Simulation summary

When a freestanding sheet of monoclinic HfTa₂Te₆ in C2/m (1 ML) is calculated with rVV10, the work function φ is 4.7 eV.
When a complex of a missing titanium atom and a missing oxygen atom in anatase (TiO₂) is calculated with r2SCAN meta-GGA, the metastable double acceptor level (-/2-) above Ev is 0.37 eV.
When orthorhombic NpI₃Cl in Cmcm is calculated with r2SCAN+rVV10, the total magnetic moment per atom is 0.0 μB per atom.
We ran r2SCAN meta-GGA on monoclinic Ni₄ZnSb in C2/m and found that its single-crystal elastic constant C11 is 269 GPa, its single-crystal elastic constant C12 is 152 GPa, its single-crystal elastic constant C13 is 101 GPa, its single-crystal elastic constant C22 is 258 GPa, its single-crystal elastic constant C23 is 142 GPa and its single-crystal elastic constant C33 is 271 GPa.
When free carriers (electrons) in triclinic LuMoO₄Cl in P-1 is calculated with HSE06 + spin-orbit coupling, the Seebeck coefficient at room temperature and a carrier concentration of 1e+18 cm⁻³ is -568 uV/K, the Seebeck coefficient at room temperature and a carrier concentration of 1e+19 cm⁻³ is -370 uV/K, the Seebeck coefficient at room temperature and a carrier concentration of 1e+20 cm⁻³ is -183 uV/K and the Seebeck coefficient at room temperature and a carrier concentration of 1e+21 cm⁻³ is -53 uV/K.
Experimentally, BaGeF6 (R-3m) has a density of 4.56 g/cm³. When rhombohedral BaGeF₆ in R-3m is calculated with r2SCAN meta-GGA, the rigidity modulus is 27.6 GPa, the tensile modulus is 71.9 GPa, the negative ratio of transverse to axial strain is 0.30, the ρ_calc is 4.87 g/cm^3, the modulus of hydrostatic compression is 59.8 GPa and the universal elastic anisotropy index is 0.64.
When orthorhombic Nb₁₂PtAu₃ in Pmmm is calculated with r2SCAN meta-GGA, the mean atomic volume is 18 Å3/atom.
When monoclinic Cs₃TmY₂S₆ in C2/m is calculated with r2SCAN+rVV10, the mean atomic volume is 28 Å3/atom.
We ran r2SCAN meta-GGA on tetragonal Cu₅ZnGa₂ in I4/mmm and found that its mean atomic volume is 12 Å3/atom.
When orthorhombic La₂IrAgZn₄ in Amm2 is calculated with r2SCAN meta-GGA, the number of electrons in occupied 5d states per La atom is 2.7, the band center ε_5d − EF of occupied La states is -2.43 eV, the number of electrons in occupied 4f states per La atom is 0.2, the band center ε_4f − EF of occupied La states is -1.61 eV, the number of electrons in occupied 5d states per Ir atom is 8.3 and the band center ε_5d − EF of occupied Ir states is -2.34 eV.
We ran PET-MAD-S 1.6 (machine-learned potential) on orthorhombic Ti₃Mo₅ in Pbam (remark: without LO-TO splitting) and found that its top zone-centre optical mode is 314 cm⁻¹.
We ran HSE06 hybrid DFT on Al on Ge's site in Mg2SnGeN4 in Pmn21 (remark: further charges may be stable) and found that its acceptor level (0/-) above Ev is 0.71 eV and its acceptor level (0/-) below Ec is 2.03 eV.